Calculated properties

formula, space group, functional, average distance d_avg from Ge to the 2 nearest atoms [angstrom], average distance d_avg from Sn to the 2 nearest atoms [angstrom]
ordered Sn0.25Ge1.75C, "C2, no. 5", r2SCAN, 2.113, 2.265